Calculated properties

Cu2NiSiO5 (C2/m) | derived from displacements and Berry phases for the dielectric response (r²SCAN+U) | wavenumber of the lowest infrared-active vibration: 114 cm-1